[DFT (r2SCAN)] KPb2O4 (P2/m): mass per unit volume = 6.51 g cm⁻³, crystal binding energy relative to isolated atoms = 3.68 eV atom⁻¹, density of states at the Fermi level = 0.29 per eV per atom
[DFT (r2SCAN)] K3GeClF6 (P4/mbm): mass per unit volume = 2.93 g cm⁻³, energy above the convex hull of competing phases = 23 meV per atom, crystal binding energy relative to isolated atoms = 4.02 eV atom⁻¹
[DFT (r2SCAN)] Ca6Bi2O9 (P2, #3): mass per unit volume = 5.03 g cm⁻³, energy above the convex hull of competing phases = 70 meV per atom, crystal binding energy relative to isolated atoms = 5.10 eV atom⁻¹
[DFT (r2SCAN)] Nd2CrN2S (Pmmn, #59): mass per unit volume = 6.60 g cm⁻³, energy above the convex hull of competing phases = 65 meV per atom, density of states at the Fermi level = 0.18 per eV per atom